DFT results

r2SCAN meta-GGA predicts that an interfacial Mn impurity occupying the Al, Ga or In site in the In₀.₅Al₀.₅P-on-In₀.₅Ga₀.₅P(001) heterostructure (1.55×10¹⁴/cm²) has an energy with respect to the main interfacial site when replacing aluminum in the first atomic layer of In₀.₅Al₀.₅P of 0.06 eV, an E_rel (In site, In₀.₅Al₀.₅P interior, main interface site = 0) of 0.23 eV and an E_rel (Al site, In₀.₅Al₀.₅P interior, main interface site = 0) of 0.10 eV.
HSE06 hybrid DFT gives Sb replacing As or P at the interface of In₀.₅Ga₀.₅As grown on InP(001) (1.43×10¹⁴/cm²) an E_rel (P site, InP interior, main interface site = 0) of 0.06 eV, a ΔE (substituting for P in InP atomic layer 2, relative to the main interface site) of 0.03 eV, an energy with respect to the main interfacial site when replacing arsenic in the first atomic layer of In₀.₅Ga₀.₅As of 0.00 eV and an E_rel (As site, In₀.₅Ga₀.₅As interior, main interface site = 0) of -0.04 eV.
r2SCAN meta-GGA predicts that Se substituting for Si at the type-B NiSi₂(111)/Si(111) interface (1.95×10¹⁴/cm²) (remark: an idealized interface; this method failed its lab check) has an E_rel (Si site, NiSi₂ interior, main interface site = 0) of 1.29 eV.
r2SCAN meta-GGA predicts that MoSi₂(001)/Si(110) contact with Bi dopant atoms on interfacial Si sites (1.59×10¹⁴/cm²) (remark: the contact is strongly strained; an idealized interface; this method failed its lab check) has an E(Si site, interior of Si) − E(main interface site) of 1.05 eV, an E(Si site, 5th atomic layer of Si) − E(main interface site) of 0.85 eV, an energy for Si-site substitution in the second atomic layer of Si with respect to the main interfacial site of 0.16 eV, an energy on the substitutional site in the first atomic layer of Si relative to the main interface site of 0.00 eV, an energy with respect to the main interfacial site when replacing silicon in the first atomic layer of MoSi₂ of 0.53 eV and an E_rel (Si site, MoSi₂ interior, main interface site = 0) of 2.86 eV.
r2SCAN meta-GGA predicts that Te in place of Ge at the interface of Al(001) on Ge(001) (1.55×10¹⁴ per cm²) (remark: a lone dopant may differ; an idealized interface; this method failed its lab check) has an E(Ge site, interior of Ge) − E(main interface site) of 1.56 eV, an energy at the substitutional site in the sixth Ge atomic layer relative to the main interface site of 1.47 eV, a ΔE (substituting for Ge in Ge atomic layer 3, relative to the main interface site) of 0.85 eV, an energy for Ge-site substitution in the second atomic layer of Ge with respect to the main interfacial site of 0.11 eV, an energy on the substitutional site in the first atomic layer of Ge relative to the main interface site of 0.00 eV and an E(Al site, interior of Al) − E(main interface site) of 1.49 eV.
r2SCAN meta-GGA predicts that Ga substituting for Ge or Si at the Si₀.₅Ge₀.₅/Si(111) heterointerface (1.95×10¹⁴/cm²) (remark: the alloy is an ordered stand-in) has an E(Si site, interior of Si) − E(main interface site) of 0.26 eV, an energy at the substitutional site in the sixth Si atomic layer relative to the main interface site of 0.25 eV, a ΔE (substituting for Si in Si atomic layer 3, relative to the main interface site) of 0.23 eV, an energy on the substitutional site in the first atomic layer of Si relative to the main interface site of 0.13 eV, an energy with respect to the main interfacial site when replacing silicon in the first atomic layer of Si₀.₅Ge₀.₅ of 0.02 eV and a ΔE (substituting for Ge in Si₀.₅Ge₀.₅ atomic layer 2, relative to the main interface site) of 0.03 eV.
r2SCAN meta-GGA gives Ti₅Si₃(0001)/Si₀.₅Ge₀.₅(111) interface with P substituted for Ge or Si (1.88×10¹⁴/cm²) (remark: another sort of site lies lower; the contact is strongly strained; an idealized interface; this method failed its lab check) an E_rel (Ge site, Si₀.₅Ge₀.₅ interior, main interface site = 0) of 2.12 eV, an E_rel (Si site, Si₀.₅Ge₀.₅ interior, main interface site = 0) of 2.14 eV, a relative energy (Si-site substitution in the 6th Si₀.₅Ge₀.₅ atomic layer vs. main interfacial site) of 1.97 eV, a relative energy (substituting for Ge in atomic layer 3 of Si₀.₅Ge₀.₅, vs. main interface site) of 1.52 eV, an energy with respect to the main interfacial site when replacing germanium in the first atomic layer of Si₀.₅Ge₀.₅ of 1.29 eV and an energy with respect to the main interfacial site when replacing silicon in the first atomic layer of Ti₅Si₃ of 0.65 eV.
r2SCAN meta-GGA gives NiSi(010)/Si(001) contact with Te dopant atoms on interfacial Si sites (1.69×10¹⁴/cm²) (remark: a nearly equal site gives another shift; a lone dopant may differ; an idealized interface; this method failed its lab check) an E_rel (Si site, NiSi interior, main interface site = 0) of 1.51 eV.